Computed values

ordered In1.5Ga0.5NAs (Amm2) / vdW-DF-cx (remark: doubtful: it includes the strain energy of another functional's geometry) / enthalpy of formation: 0.1 eV atom⁻¹
NiBiY2O6 (P2_1/c) / r2SCAN+U+rVV10 / V/N: 13 A^3/atom
pyroxene ZnCaGe2O6 / r2SCAN / bulk modulus B: 108 GPa
tetragonal Ba2ZnN2(001) with a SiO2(100) (P4_12_12) overlayer / r2SCAN+rVV10 / minimum atom–atom distance between film and substrate: 1.64 Å